Compound, Symmetry, System, Functional, Remark, Result
orthorhombic ZnBeS₂, "Pmn2₁, orthorhombic", temperature: 300 K, r2SCAN, -, median MFP of heat-carrying phonons 240 nm; median group velocity of heat-carrying phonons 3.4 km/s; median relaxation time of heat-carrying phonons 60 ps
tetragonal PtSO₄, "P4₂/m, tetragonal", mobile electrons, HSE06 + SOC, "The electrons are so heavy that they may hop rather than move in bands, which the calculation assumes", thermopower at 600 K for a doping level of 1e+18 cm⁻³ -824 μV/K; thermopower at 600 K for a doping level of 1e+19 cm⁻³ -626 μV/K; thermopower at 600 K for a doping level of 1e+20 cm⁻³ -427 μV/K; thermopower at 600 K for a doping level of 1e+21 cm⁻³ -230 μV/K
Zr4IrAg, P4/mmm, -, r2SCAN, -, average volume per atom 20.4 Å^3/atom
ScCu on Si(111), -, -, r2SCAN with HSE06 band edges, this method failed its lab check, n-type barrier height 0.19 eV; p-type barrier height 0.93 eV
tetragonal CaRu₂GeSi, "I4mm, tetragonal", -, r2SCAN, -, Fermi-level DOS projected onto Ca 3d orbitals (per eV per Ca atom) 0.20; Fermi-level DOS projected onto Ru 4d orbitals (per eV per Ru atom) 0.47; Fermi-level DOS projected onto Ge 4s orbitals (per eV per Ge atom) 0.030; Fermi-level DOS projected onto Ge 4p orbitals (per eV per Ge atom) 0.18; Fermi-level DOS projected onto Si 3p orbitals (per eV per Si atom) 0.16
hexagonal LaScGa₄, "P6/mmm, hexagonal", -, r2SCAN, -, DOS(EF) 0.57 per eV per atom
orthorhombic Au₂CaSiS₄, "Pmn2₁, orthorhombic", -, r2SCAN, -, "softest optical mode frequency at q = 0 (negative if unstable) 22.52 cm⁻¹; relative permittivity εr (electronic contribution, averaged over directions) 5.862; static refractive index n(0) averaged over directions 2.421"
orthorhombic Cu₃TiTe₂Se₂, "Cmm2, orthorhombic", -, r2SCAN, -, average interband contribution to Im(ε) in the 800–2500 nm range 3.8
monoclinic ScSbS₃, "P2₁/m, monoclinic", -, r2SCAN, -, average volume per atom 24.2 Å^3/atom
triclinic C₁₄H₁₄CuN₈O₁₂, "P1̄, triclinic", -, r2SCAN+rVV10, -, C24 -16.0 GPa; C25 0.4 GPa; C26 -14.9 GPa; C34 -7.4 GPa; C35 0.9 GPa; C36 -5.3 GPa
orthorhombic RuOF₃, "P2₁2₁2₁, orthorhombic", -, r2SCAN, -, Vzz(Ru) -9.63 ×10²¹ V/m²; Ru quadrupolar asymmetry parameter ηQ 0.79; magnitude of e²qQ/h at the Ru site 107 MHz; highest Ru NQR frequency 29.3 MHz; Vzz(O) -7.71 ×10²¹ V/m²; O quadrupolar asymmetry parameter ηQ 0.86
Cu(H2PO2)2, P21/c, -, r2SCAN+rVV10, -, Cu magnetic moment 0.72 μB
fluoro-tremolite Ca₂Mg₅Si₈O₂₂F₂, -, -, r2SCAN, without LO-TO splitting, maximum zone-center phonon frequency (no LO-TO splitting) 1139 cm⁻¹
AgNpBr5, C2/c, 237Np Mössbauer spectrum, r2SCAN, -, Np isomer shift relative to NpAl₂ 1 mm/s
monoclinic Sr₂Ag₃In, "Cm, monoclinic", -, r2SCAN, -, shear modulus G 14 GPa; Young's modulus of elasticity 37 GPa
trigonal AcBiSnO₆, "P3̄1c, trigonal", -, r2SCAN, -, slope of Eg versus pressure 33.2 meV/GPa; calculated slope of Eg versus the natural logarithm of volume -3.89 eV; calculated direct-gap volume deformation potential aV -3.44 eV; bulk modulus (K) 117 GPa